Calculated properties

With DFT (r2SCAN), we obtain for PrScSiO5 [C2/c, No. 15] (remark: 4f moments left out) a total spin moment of 0.00 μB per formula unit.